Computed values

MEAM (force field) predicts that MnCo2Fe8 (C2/m, No. 12) has a lowest zone-centre optic mode frequency (negative when imaginary) of 115.7 cm⁻¹. r²SCAN+U gives ScVF7 (Cmcm, No. 63) a magnitude of the V quadrupole coupling constant of 6.00 MHz and a highest-frequency V NQR line of 1.29 MHz. r2SCAN meta-GGA gives Na5ErMo4O16 (I41/a) an ε_inf of 3.14, an ionic contribution to the dielectric constant of 4.56, a n of 1.77, an optical birefringence of 0.016, a reflectivity below the band gap of 0.078 and an electronic contribution to the polarizability of 36.1 Å³ per formula unit. HSE06 hybrid DFT gives Ba3Bi2O6 (I4/mmm, No. 139) a theoretical smallest direct gap of 1.67 eV, a theoretical E_g^SOC of 1.02 eV and a theoretical min. direct gap (incl. SOC) of 1.30 eV. r²SCAN+U predicts that CrBO3 (R-3c) (temperature: 300, grain: 20) has a Γ_4ph/Γ_total of heat-carrying phonons at 300 K (r2SCAN+U, BTE) of 2.8 % and a Λ_50 (r2SCAN+U phonon BTE, 300 K) of 73.8 nm. HSE06 hybrid DFT predicts that MoO(AsF6)F3 (P21/c) has a theoretical E_g of 5.58 eV. HSE06+BSE predicts that Li3GaP2O8 (C2/m, No. 12) has a refractive index at 589 nm including excitonic effects of 1.746. r2SCAN meta-GGA gives SrNbO3 (I4/mcm) a bare conduction-electron plasma energy E_p of 4.69 eV, a lowest plasmon frequency of 2.22 eV, an energy width of the transparent range above the plasmon of 2.75 eV, a localised surface plasmon Q factor (−ε_1/ε_2) for 633 nm light of 3.1, a solar absorptivity of the opaque material of 37 % and a luminous transmittance T_lum for a 10 nm thin film of 96 %. DFT-LDA predicts that NaInP (P-1, No. 2) has a theoretical minimum direct band gap of 0.807 eV. r²SCAN+U+rVV10 shifted to the HSE06 gap gives LiTl2MnBr5 (Cmc21) a zero-frequency electronic refractive index of 2.07, an ε_inf of 4.28, a n(589 nm) of 2.15, a long-wavelength birefringence of 0.034, a refractive-index anisotropy at 589 nm of 0.037 and a reciprocal dispersive power of 18. r2SCAN meta-GGA predicts that MoAs2S (C2/m, No. 12) has a volume-normalised absorption cross-section of a small spherical particle in water over 400–700 nm of 9.5 μm²/μm³ and a volume-normalised absorption cross-section of a small spherical particle in water over 700–1350 nm of 4.0 μm²/μm³. HSE06 hybrid DFT gives Tl2PmSmSe4 (P2/m, No. 10) (remark: 4f levels left out) a theoretical E_g of 1.64 eV. r²SCAN with HSE06 band edges predicts that Cu2ScGaO4 (P-3m1, No. 164) has a Fermi-level limit for hole doping measured upward from the top of the valence band of -0.53 eV and an n-type doping limit below the CBM of 1.13 eV. r²SCAN with HSE06 band edges predicts that In on the Zn site in stannite CuZn2InS4 (I-42m, No. 121) (Δμ at the growth limit of lowest defect ΔH_f) has a formation energy at the VBM for charge state +1 of -0.91 eV, a formation energy at the VBM for charge state 0 of 1.10 eV and a formation energy at the VBM for charge state -1 of 3.36 eV. r2SCAN meta-GGA gives Sr2IrPdAl4 (Amm2, No. 38) a ρ × λ (worst axis) of 27.5 ×10⁻¹⁶ Ω m². r²SCAN with HSE06 band edges gives Ho on Sn's site in SnGeO4 (I41md) (remark: further charges may be stable; 4f levels left out) a transition level ε(-/0) measured from the VBM of 0.84 eV and a transition level ε(-/0) measured down from the CBM of 2.22 eV. MACE-MPA-0 (machine-learned potential) gives In6N2PAs3 (P3m1, No. 156) an E_f of 0.02 eV per atom. r2SCAN meta-GGA predicts that ScCo2Ge4 (Pnma) has an average Sc Bader charge of 1.54 e, an average Co Bader charge of -0.46 e and an average Ge Bader charge of -0.15 e. rMS-RPBEl gives Mg4GaSn (P4/mmm) an E_f of -0.12 eV per atom. r2SCAN meta-GGA predicts that the (31-1) surface of Hf3TiV8 (Cm) has a surface formation energy of 2.05 J m⁻². PET-MAD-S 1.6+D3(BJ) (machine-learned potential) predicts that NaK2Rb2F5 (C2/m, No. 12) has a lowest zone-centre optic mode frequency (negative when imaginary) of 74.26 cm⁻¹. r2SCAN meta-GGA gives TmH2 (Fm-3m) (remark: without LO-TO splitting) a highest optical phonon frequency at Γ of 1205 cm⁻¹. r2SCAN meta-GGA predicts that the LiPd6In8 (2 2 1) surface (Pm-3m, No. 221) has a surface formation energy of 0.89 J m⁻². r2SCAN meta-GGA predicts that Cu3Al (Pm-3m, No. 221) (constrained to the Ni3Al lattice) has a DOS near E_F (about ±0.2 eV) of 0.267 states/eV per atom, a ⟨v_F⟩ of 11.33 10⁵ m/s, a Hill shear modulus of 71.72 GPa, an isotropic Young's modulus in the Voigt–Reuss–Hill (VRH) scheme of 195.3 GPa, an elastic stiffness coefficient c11 of 268.3 GPa and an elastic stiffness coefficient c12 of 219.2 GPa. As measured, unstrained Cu3Al (bcc, Im-3m) has a Young's modulus of 81.4 GPa (polycrystal, 873 K). r2SCAN meta-GGA predicts that CdSnAs2 (Ama2, No. 40) (+0.75% equibiaxial strain in (001)) has a longest Sn bond length in the first coordination shell of 2.731 Å and a perpendicular strain ε_⊥ along the (001) normal of -0.904 %. r²SCAN+rVV10 gives GeP2 (Pbam) (at 600 K) a third-order force as a percentage of the second-order force for classical thermal displacements of 19, a percent of heat-carrying phonon scattering due to four-phonon processes of 13 and a wave-like tunneling share of κ_L in percent of 1. r2SCAN meta-GGA predicts that LaMgRhGe2 (I-4m2, No. 119) has a Ge–Ge nearest-neighbor distance of 2.55 Å, a d_NN(Mg–Ge) of 2.60 Å, a d_NN(Rh–Ge) of 2.60 Å and a d_NN(La–Ge) of 3.24 Å. r2SCAN meta-GGA predicts that MgIrO4 (Pnc2, No. 30) has a bulk modulus B of 162 GPa. r²SCAN+rVV10 predicts that CuAuSn2Se4 (Fmm2, No. 42) has a D(E_F) of 0.47 per eV per atom. HSE06 hybrid DFT gives Cu on the Hf site in monoclinic HfO2 (P21/c, No. 14) a ZPL energy for hole capture by the -3 charge state of 4.22 eV, a d_FC (hole capture, initial charge state -3) of 1.26 eV, a mean phonon energy E_ph for capture of a hole by the -3 charge state of 59 meV, a Huang–Rhys factor (lower bound) for hole capture in the -3 charge state of 21.2, a crossing-point barrier for nonradiative multiphonon hole capture by the center in charge state -3 of 1.74 eV and a luminescence band maximum for radiative capture of a hole by the defect with charge -3 of 2.96 eV. r2SCAN meta-GGA predicts that Al6P5As (P-4m2, No. 115) has an atomic volume of 20.9 Å³ per atom. DFT (PBEsol) predicts that Au substituting for Pt (site 1 of 5) in Pt7Ag5 (Pmm2) (1 in 21) has a ΔE_sub of -0.04 eV.